Computed values

tetragonal La₂InGa₄Al₃ (P4̄m2, No. 115); r2SCAN; unit cell volume 215.0 Å³; number of atoms in the cell 10